Calculated properties

At the r2SCAN+D4 level, Ga$_2$PSCl (P3m1) shows a conventional cell volume (5 atoms) of 110.9 Å³.
At the revPBE level, orthorhombic bismuth ferrite shows a conventional cell volume of 251.6 Å³ and a number of formula units Z of 4.
At the PBEsol level, CaPt$_3$Ga$_4$ (P4/mmm) shows a conventional cell volume of 145.8 Å³ and a number of formula units Z of 1.
At the r²SCAN level, Mo$_3$Ir$_2$Ni (Amm2) shows a conventional cell volume (12 atoms) of 171.2 Å³.
According to BEEF-vdW, C$_4$O$_2$Se$_4$ (P2$_1$/c) has a conventional cell volume (20 atoms) of 453.0 Å³.
At the PET-MAD-S 1.6 (machine-learned potential) level, MgHfHg$_6$ (P$\bar{6}$m2) shows a conventional cell volume of 172.6 Å³ and a number of atoms in the cell of 8.
According to PBEsol, ZnSiSb$_2$ (R3m) has a conventional cell volume (hexagonal axes, 12 atoms) of 327.1 Å³.
At the PBEsol level, MgSnBr6 (P312) shows a conventional cell volume of 220.3 Å³ and a number of formula units Z of 1.
According to HSE06, LiCaAs (P4/nmm) has a conventional cell volume (6 atoms) of 124.5 Å³ and a volume per atom of 20.75 Å³.
At the PBEsol level, Pb$_3$Ti$_2$SnO$_9$ (P4mm) shows a conventional cell volume of 193.3 Å³ and a number of atoms in the cell of 15.
At the PBE level, Au2Cu2In3Sn (Pmm2) shows a conventional cell volume of 162.4 Å³ and a number of atoms in the cell of 8.
According to HSE06, TaHf$_7$ (I4/mmm) has a conventional cell volume of 353.8 Å³ and a number of formula units Z of 2.
At the PET-OMat-S (machine-learned potential) level, CrNbN$_2$ (P4/mmm) shows a conventional cell volume (4 atoms) of 40.57 Å³.
According to LDA, MgAgAs-type TiPtGe has a conventional cell volume of 202.6 Å³, a number of atoms in the cell of 12 and a volume per atom of 16.88 Å³.
At the PBE+D3(BJ) level, KNa$_3$Ba$_2$Sn$_2$O$_8$ (P1) shows a conventional cell volume (16 atoms) of 257.6 Å³.
At the SevenNet-l3i5 (machine-learned potential) level, NaLiGeTeO$_6$ (R3) shows a conventional cell volume (hexagonal axes) of 369.2 Å³ and a number of formula units Z of 3.
According to PBE, Mn2CoPdSb2 (R3m) has a conventional cell volume (hexagonal axes, 18 atoms) of 326.4 Å³ and a volume per atom of 18.13 Å³.
According to r2SCAN+rVV10, CuAu-ordered copper indium telluride (P$\bar{4}$m2) has a conventional cell volume of 119.4 Å³, a number of formula units Z of 1 and a volume per atom of 29.85 Å³.
According to r²SCAN, dysprosium arsenide (Fm$\bar{3}$m) has a conventional cell volume of 195.4 Å³ and a number of atoms in the cell of 8.
According to PBEsol, FePtNi2 (P2/m) has a conventional cell volume (4 atoms) of 48.02 Å³ and a volume per atom of 12.01 Å³.
According to SevenNet-0 (machine-learned potential), zirconium digermanide (P6$_2$22) has a conventional cell volume (Z = 3) of 164.0 Å³.
According to r²SCAN, La$_2$Cr$_2$B$_3$ (Pmma) has a conventional cell volume (Z = 2) of 266.6 Å³.
According to r²SCAN, AlB2-type NbB2 (P6/mmm) has a conventional cell volume of 27.72 Å³, a number of atoms in the cell of 3 and a volume per atom of 9.240 Å³.
At the r2SCAN+SOC level, YAu$_5$ (F$\bar{4}$3m) shows a conventional cell volume of 462.4 Å³ and a number of formula units Z of 4.